Calculated properties

1. Bi1 Ga1 Mn2 Te4 Zn2 (R3m): r2SCAN+rVV10 total magnetic moment 0.00 μB/formula unit
2. N1 Sc4 Si1 Sn1 (Cmcm): DFT-r2SCAN magnetic moment 0.71 μB per formula unit
3. Y2Ti3Mo5O24 (P1): r2SCAN+rVV10 magnetic moment per formula unit 0.00 μB
4. Li1 O4 P1 V1 (Cmcm): PBE+U magnetic moment per formula unit 0.00 μB
5. Ni21 P6 Sn2 (Fm$\bar{3}$m): DFT-r2SCAN total magnetic moment 0.00 μB/formula unit
6. Cs1 Li1 S5 Sn2 (P1): DFT-r2SCAN total magnetic moment 0.00 μB per formula unit
7. Mn2 O3 (Pbca): r2SCAN+U total spin moment 8.0 μB per formula unit
8. Cr1 Ir6 V1 (P4/mmm): DFT-PBEsol (remark: another spin order may be lower) magnetic moment per formula unit 1.35 μB
9. Al3 Mn1 Ni4 (Im$\bar{3}$m): DFT-PBE (remark: not the ground state) total spin moment 3.88 μB/formula unit
10. Ni2 Ru1 Ta1 (P4/mmm): DFT-r2SCAN (remark: the magnetic order is undecided) total magnetic moment 0.54 μB/formula unit
11. Ag1 Au1 Cr1 O3 (C2/c): DFT-r2SCAN (remark: another spin order may be lower) total magnetic moment 2.08 μB/formula unit
12. CeFeSi-type GdTiGe: DFT-r2SCAN net magnetic moment per f.u. 0.00 μB
13. Cs1 Mn1 Pa1 Se3 (Cmcm): r2SCAN+rVV10 magnetic moment 3.0 μB per formula unit
14. Cu14 Lu2 Ni3 (R$\bar{3}$m): DFT-r2SCAN net magnetic moment 0.00 μB per formula unit
15. Cd1 O7 Zn6 (R3): DFT-HSE06 net moment per formula unit 0.00 μB
16. Rb2NiVCl6 (Fm-3m): r2SCAN+rVV10 total spin moment 4.97 μB per formula unit
17. Cr1 Cs2 O4 Rb1 (P2$_1$): DFT-r2SCAN (remark: the magnetic order is undecided) total magnetic moment per formula unit 1.00 μB
18. Ca6 O8 Si1 (Fm$\bar{3}$m): DFT-r2SCAN magnetic moment per formula unit 0.00 μB
19. D019 Fe3Ga (P63/mmc): DFT-r2SCAN magnetic moment 7.16 μB per formula unit
20. Se6 Ti2 V1 (C2/m): mBEEF (remark: other calculations of this phase find no net moment) net magnetic moment 1.43 μB/formula unit
21. Mg1 S4 Sc1 Y1 (Imma): DFT-r2SCAN total spin moment 0.00 μB per formula unit
22. O4 Sb1 Sc1 (Cmmm): DFT-r2SCAN total spin moment 0.00 μB/formula unit
23. rhombohedral perovskite BiAlO$_3$: DFT-HSE06 net magnetic moment 0.00 μB/formula unit
24. Ga1 Mg1 Sb1 Se1 (Pmm2): r2SCAN+rVV10 total magnetic moment per formula unit 0.00 μB
25. Li6 O7 Sn2 (P$\bar{1}$): DFT-r2SCAN magnetic moment 0.00 μB per formula unit
26. O8 Si1 Ti3 (Pnn2): r2SCAN+U magnetic moment per formula unit 0.00 μB
27. YAg4Sc3S8 (P3m1): DFT-r2SCAN magnetic moment 0.00 μB/formula unit
28. Ba1 Te2 Tl2 (P$\bar{3}$m1): r2SCAN+rVV10 net moment 0.00 μB/formula unit
29. N2 S1 Th2 (P$\bar{3}$m1): r2SCAN+rVV10 magnetic moment 0.00 μB per formula unit
30. Co3 Mg2 Si1 (R$\bar{3}$m): DFT-r2SCAN (remark: the magnetic order is undecided) total magnetic moment 0.00 μB/formula unit
31. Cu2CdSnO4 (C2): r2SCAN+rVV10 total spin moment per formula unit 0.00 μB
32. Cu3Mg5CoO9 (P-1): DFT-HSE06 net moment per formula unit 0.00 μB